Computed values

Mn1 O6 Ta1 Ti1 (No. 102)
functional: r2SCAN+U
hole eff. mass (ab plane): 2.8 m_0
m_h* (∥ c): 6.7 m_0